compound  symmetry  method  result
GaAl5P3As3  P3m1  PET-OMat-S (machine-learned potential)  unit-cell volume 266.3 Å³; number of formula units Z 1
sodium triniobate  Pmmn, No. 59  r2SCAN meta-GGA  unit cell volume 341.0 Å³; number of atoms in the cell 24; volume per atom 14.21 Å³
barium platinate  Cmcm, No. 63  r2SCAN meta-GGA  unit cell volume (Z = 4) 274.5 Å³
PbPo  Fm-3m  r2SCAN+rVV10  cell volume V 289.8 Å³; number of formula units Z 4
Ba2H6Mg  Fm-3m, No. 225  PET-MAD-S 1.6 (machine-learned potential)  cell volume V 530.1 Å³; number of formula units Z 4
Pd2SbSc  Fm-3m, No. 225  r2SCAN meta-GGA  conventional cell volume (16 atoms) 283.2 Å³
Au3In3N2Sb2  P4mm, No. 99  DFT (PBE)  conventional cell volume 216.4 Å³; number of formula units Z 1
Ge2Sb2Te4Se  P-3m1  r2SCAN+D4  conventional cell volume (9 atoms) 274.1 Å³
Fe2ZrO5  C2/c  r2SCAN meta-GGA  conventional cell volume 361.3 Å³; number of atoms in the cell 32
sodium hydrogen sulfide  Pbcm, No. 57  DFT (PBEsol)  conventional cell volume 197.2 Å³; number of formula units Z 4; volume per atom 16.43 Å³
CaLaYHfCON2  P4/nmm  r2SCAN meta-GGA  conventional cell volume 239.8 Å³; number of atoms in the cell 16
Sn2GeSiAs4  I-42m  PET-MAD-S 1.6 (machine-learned potential)  unit-cell volume 417.8 Å³; number of formula units Z 2; volume per atom 26.11 Å³
Cr2Mo5  C2/m, No. 12  r2SCAN+rVV10  conventional cell volume 201.5 Å³; number of atoms in the cell 14; volume per atom 14.40 Å³
Mg8SSeTe6  Pm, No. 6  DFT-LDA  conventional cell volume 480.3 Å³; number of formula units Z 1; volume per atom 30.02 Å³
AuBiSr  I41md, No. 109  PET-OMat-S (machine-learned potential)  cell volume (12 atoms) 381.8 Å³
Ag2AlInTe4  I-4, No. 82  r2SCAN meta-GGA  unit-cell volume 518.1 Å³; number of formula units Z 2
In4S2Se3  C2/m, No. 12  HSE06 hybrid DFT  volume of the conventional unit cell (Z = 2) 446.5 Å³
Al2Au2MgNiZr3  Amm2, No. 38  PET-OMat-S (machine-learned potential)  volume of the conventional unit cell (18 atoms) 330.1 Å³
AuHfTiO5  P2/m  r2SCAN+U  volume of the conventional unit cell 1012 Å³; number of formula units Z 10
KTP-type rubidium titanyl arsenate  -  r2SCAN meta-GGA  cell volume V 956.8 Å³; number of formula units Z 8; volume per atom 14.95 Å³
Cd2Cs3F9Pb  P-3m1, No. 164  DFT (PBEsol)  volume of the conventional unit cell 288.1 Å³; number of formula units Z 1
Ti4CuC2S  P-6m2  r2SCAN meta-GGA  volume of the conventional unit cell 101.7 Å³; number of atoms in the cell 8
O4SiW  F-43m, No. 216  DFT (PBEsol)  unit-cell volume 533.5 Å³; number of atoms in the cell 24
AgNiCu2  P4mm  DFT (PBE)  conventional cell volume (4 atoms) 52.59 Å³